{"compound": "Mn3CrO8", "space_group": "R-3m, no. 166", "method": "r²SCAN+U+rVV10", "layer net moment [μB per formula unit]": 11, "layer thickness between outermost nuclei [Å]": 1.90, "layer strain when freed [%]": -0.2, "layer spacing in the crystal [Å]": 4.40, "shortest contact between layers [Å]": 3.01}